Simulation summary

According to r2SCAN, SrCu4Al8 [I4/mmm] has an optical absorption per unit volume of a small spherical particle in water between 400 and 700 nm of 8.3 μm²/μm³ and an optical absorption per unit volume of a small spherical particle in water between 700 and 1350 nm of 3.3 μm²/μm³. According to r2SCAN, Au₁₀Pd₂Ca [Fmmm, #69] has an optical absorption per unit volume of a small spherical particle in water between 400 and 700 nm of 22 μm²/μm³ and an optical absorption per unit volume of a small spherical particle in water between 700 and 1350 nm of 4.9 μm²/μm³. At the r2SCAN level, Ga₂RhZr [Cmcm, #63] shows an optical absorption per unit volume of a small spherical particle in water between 400 and 700 nm of 15 μm²/μm³ and an optical absorption per unit volume of a small spherical particle in water between 700 and 1350 nm of 4.9 μm²/μm³. At the r2SCAN level, Pt₅W [P-62m, #189] shows an optical absorption per unit volume of a small spherical particle in water between 400 and 700 nm of 9.7 μm²/μm³ and an optical absorption per unit volume of a small spherical particle in water between 700 and 1350 nm of 3.6 μm²/μm³. According to r2SCAN, Ga₂AgIr₂ [P4/mbm, #127] has an optical absorption per unit volume of a small spherical particle in water between 400 and 700 nm of 19 μm²/μm³ and an optical absorption per unit volume of a small spherical particle in water between 700 and 1350 nm of 6.8 μm²/μm³. According to r2SCAN, AlAgY₂ [Fm-3m, #225] has an optical absorption per unit volume of a small spherical particle in water between 400 and 700 nm of 19 μm²/μm³ and an optical absorption per unit volume of a small spherical particle in water between 700 and 1350 nm of 6.1 μm²/μm³. According to r2SCAN, AlPd₃La₂Si₄ [P-4m2, #115] has an optical absorption per unit volume of a small spherical particle in water between 400 and 700 nm of 16 μm²/μm³ and an optical absorption per unit volume of a small spherical particle in water between 700 and 1350 nm of 7.2 μm²/μm³. According to r2SCAN, Zn₉Ni₂Sc₃ [Immm, #71] has an optical absorption per unit volume of a small spherical particle in water between 400 and 700 nm of 20 μm²/μm³ and an optical absorption per unit volume of a small spherical particle in water between 700 and 1350 nm of 4.7 μm²/μm³. At the r2SCAN level, GaNi₅P [P4/mmm, #123] shows an optical absorption per unit volume of a small spherical particle in water between 400 and 700 nm of 18 μm²/μm³ and an optical absorption per unit volume of a small spherical particle in water between 700 and 1350 nm of 3.0 μm²/μm³. At the r2SCAN level, Pt₃Y₂GeSi₄ [P-4m2, #115] shows an optical absorption per unit volume of a small spherical particle in water between 400 and 700 nm of 14 μm²/μm³ and an optical absorption per unit volume of a small spherical particle in water between 700 and 1350 nm of 5.9 μm²/μm³. According to r2SCAN, Ga₄Pt₃MgBa₂ [P-4m2, #115] has an optical absorption per unit volume of a small spherical particle in water between 400 and 700 nm of 25 μm²/μm³ and an optical absorption per unit volume of a small spherical particle in water between 700 and 1350 nm of 6.1 μm²/μm³. At the r2SCAN level, Zn13Al16 [I-43m] shows an optical absorption per unit volume of a small spherical particle in water between 400 and 700 nm of 2.9 μm²/μm³ and an optical absorption per unit volume of a small spherical particle in water between 700 and 1350 nm of 0.88 μm²/μm³.